{"formula": "Rb2Li4UO6", "sg": "P-3m1", "xc": "DFT (PBEsol)", "remark": "doubtful", "mean electron mass [m_e]": 5.74}
{"formula": "O6Sc2Sr3", "sg": "I4/mmm, #139", "xc": "r²SCAN+rVV10", "mean electron mass [m_e]": 1.31}
{"formula": "LiCrAmF6", "sg": "P21/c", "xc": "r²SCAN+U", "mean electron mass [m_e]": 10.00}